Q: What does PET-OMat-S (machine-learned potential) give for zinc tin arsenide (ZnSnAs2) in P-4m2?
A: The unit cell volume (4 atoms) is 105.2 Å³.

Q: What does r2SCAN+rVV10 give for Ca3InO in Pm-3m?
A: The unit cell volume (Z = 1) is 114.3 Å³ and the volume per atom is 22.86 Å³.